DFT results

When Al4 As4 In1 P1 (R3m) is calculated with DFT-r2SCAN, the cell volume V (hexagonal axes) is 702.8 Å³, the number of formula units Z is 3 and the volume per atom is 23.43 Å³.
We ran MACE-MPA-0 (machine-learned potential) on Ge1 Si8 Sn3 (P31m) and found that its volume of the conventional unit cell is 290.8 Å³, its number of formula units Z is 1 and its volume per atom is 24.23 Å³.
We ran r²SCAN+rVV10 on PdIF (Pc) and found that its cell volume V (Z = 2) is 128.1 Å³.
When Sb1 Sr2 (I4/mmm) is calculated with r²SCAN+rVV10, the unit-cell volume (12 atoms) is 446.2 Å³.
When Cu2 Rb1 S4 V1 (Ama2) is calculated with DFT-PBEsol, the unit-cell volume (Z = 4) is 705.6 Å³ and the volume per atom is 22.05 Å³.
We ran PET-MAD-S 1.6 (machine-learned potential) on BaHfF6 (R-3m) and found that its unit cell volume (hexagonal axes) is 369.4 Å³, its number of formula units Z is 3 and its volume per atom is 15.39 Å³.
We ran DFT-r2SCAN on Pd8Bi (I4/mmm) and found that its volume of the unit cell is 285.3 Å³ and its number of formula units Z is 2.
When InGa3Al2Sb6 (P3m1) is calculated with revPBE+D3(BJ), the unit cell volume (Z = 1) is 354.1 Å³ and the volume per atom is 29.51 Å³.